Within r2SCAN+rVV10, Fe2W in P63/mmc is found to have a total magnetic moment of 4.62 μB per formula unit.
Within HSE12s, SrFeSb2O6 in R3 (remark: another spin order may be lower) is found to have a total magnetic moment of 4.0 μB per formula unit.
Sr6HfO8 in Fm-3m was studied in r²SCAN, where its total magnetic moment equals 0.00 μB per formula unit.
LiInO2 in I41/amd was studied in HSE06, where its total magnetic moment equals 0.00 μB per formula unit.
Within PBEsol, LaPd2Ga3 in P6/mmm is found to have a total magnetic moment of 0.00 μB per formula unit.
V5Si3N in P63/mcm was studied in r²SCAN, where its total magnetic moment equals 0.00 μB per formula unit.
Within r²SCAN, V4Si in I4/m is found to have a total magnetic moment of 0.00 μB per formula unit.
Within r²SCAN, MnFeGe in P4/nmm is found to have a total magnetic moment of 5.51 μB per formula unit.
Within r²SCAN, Mn3FeAl4 in P4/mmm (remark: doubtful: it relaxed to a cell whose proportions differ from the given one's by over 8%) is found to have a total magnetic moment of 9.24 μB per formula unit.
Ca4H5(NH)(NH2) in C2/m was studied in r²SCAN, where its total magnetic moment equals 0.00 μB per formula unit.
Within rMS-RPBEl, CeZnCd in P-62m (remark: doubtful; another spin order may be lower) is found to have a total magnetic moment of 0.96 μB per formula unit.
Within HSEsol, MgZnSi2P4 in I-4 is found to have a total magnetic moment of 0.00 μB per formula unit.
Bi3SiO7 in P6_3 was studied in r²SCAN, where its total magnetic moment equals 1.00 μB per formula unit.
Within r²SCAN, MgMn2GaN in P4/mmm is found to have a total magnetic moment of 0.00 μB per formula unit.
Within r²SCAN, Tl3V5O14 in P31m is found to have a total magnetic moment of 0.00 μB per formula unit.
Within PBE, La2PtAuZn2 in Pmc2_1 is found to have a total magnetic moment of 0.00 μB per formula unit.
Within HSE06, Hg2GeSiP4 in I-4 is found to have a total magnetic moment of 0.00 μB per formula unit.
Ra2Pd2Ag in Immm was studied in r2SCAN+rVV10, where its total magnetic moment equals 0.00 μB per formula unit.
RhPd3 in Pm-3m was studied in r²SCAN, where its total magnetic moment equals 2.50 μB per formula unit.
Within HSE06, K2SrNb5SbCl18 in P1 is found to have a total magnetic moment of 0.00 μB per formula unit.
Within HSEsol, Fe3Al2Si4 in Cmcm is found to have a total magnetic moment of 0.00 μB per formula unit.
antiperovskite Ni3InN was studied in r²SCAN, where its total magnetic moment equals 0.00 μB per formula unit.
Within r²SCAN, Li7Zr16N24 in Pmmm is found to have a total magnetic moment of 0.00 μB per formula unit.
Cd4Te3S in Pmn21 was studied in r2SCAN+rVV10, where its total magnetic moment equals 0.00 μB per formula unit.
Within r²SCAN, Pd6SiSb2 in P-62m is found to have a total magnetic moment of 0.00 μB per formula unit.
Within r²SCAN, uranium nitride chloride (UNCl) in P4/nmm (remark: other calculations of this phase find no net moment) is found to have a total magnetic moment of 2.00 μB per formula unit.
Within r²SCAN, LuPdZn2 in Fm-3m is found to have a total magnetic moment of 0.00 μB per formula unit.
CaFeF5 in P2_1/c was studied in PBE+U, where its total magnetic moment equals 0.00 μB per formula unit.
Cu2BeGeSe4 in I-4 was studied in r²SCAN, where its total magnetic moment equals 0.00 μB per formula unit.
Within TPSS, MnNiP in P-62m (remark: other calculations of this phase find no net moment) is found to have a total magnetic moment of 2.31 μB per formula unit.
Within r2SCAN+rVV10, Li2HgSCl2 in Cmc21 is found to have a total magnetic moment of 0.00 μB per formula unit.
Within r2SCAN+rVV10, TlCuHfS3 in Cmcm is found to have a total magnetic moment of 0.00 μB per formula unit.